* RbAlTiO4 (Pna21, no. 33): HSE calculated least direct gap 6.15 eV, calculated band gap with spin-orbit coupling 6.15 eV
* orthorhombic SrSnO3 (Pnma, no. 62): HSE electronic permittivity 3.81, refractive index 1.95, birefringence 0.008, reflectance below the gap 0.104, electronic polarisability 7.65 Å³ per formula unit
* HfAsTe (Immm, no. 71): r²SCAN (remark: metallic, and in good metals electrons carry most of the heat) bulk over shear modulus 1.32, longitudinal sound speed 4.27 km/s, transverse sound speed 2.62 km/s, mean sound speed 2.89 km/s, Debye temperature 305 K, minimum lattice thermal conductivity 0.66 W/(m K)
* FeSi-type OsSi, (111) slab, Os termination above 3 Si and, on the other side, Si termination above 3 Os: r²SCAN mean surface energy 2.53 J/m², mean tensile surface stress averaged over directions 2.4 N/m
* C18H21N (P-1, no. 2): r2SCAN+rVV10 calculated band gap 4.5 eV
* Mo3Se5Te (Cm, no. 8): HSE06+D3(BJ) calculated band gap 1.3 eV
* Ag2HgSeCl2 (Cmc21, no. 36): r2SCAN+SOC valence spin splitting 9 meV, conduction spin splitting 0.00 meV
* Ag3NpF8 (I4/mmm, no. 139): r2SCAN+U interband ε2 (0.5 eV) 5.5, interband ε2 (0.75 eV) 1.6, interband ε2 (1 eV) 0.05, interband ε2 (1.25 eV) 0.22, interband ε2 (1.5 eV) 0.07, interband ε2 (2 eV) 0.07
* Li2PdIn (F-43m, no. 216): r²SCAN states at the Fermi level 0.35 per eV per atom
* Ta2C(10-10) [P-3m1]/AlN(10-10) [P63mc] interface: r2SCAN+rVV10 shortest distance across 2.00 Å, interface dipole 0.544 eV
* PdSn5As4 (I4/mmm, no. 139): r²SCAN wavelength (dip in reflectance) 610 nm, reflectance (dip in reflectance) 71 %
* CaRh6SbAs3 (P-6m2, no. 187): r²SCAN states at the Fermi level 0.49 per eV per atom
* Ag2GeTe3 (Cmc21, no. 36): r2SCAN+rVV10 non-polar reference's energy above the crystal 113 meV/atom
* CaIrPtSiGe (Pmm2, no. 25), 1 + 1 superlattice: HSE density of states within about 0.4 eV of the Fermi level 0.282 states/eV per atom
* BaMoF5 (C2/c, no. 15): r2SCAN+U volume 20 Å³/atom
* BeGa2Te2 (Ibam, no. 72): r2SCAN+rVV10 density 5.16 g/cm³, energy above competing phases 344 meV/atom, cohesive energy 3.00 eV/atom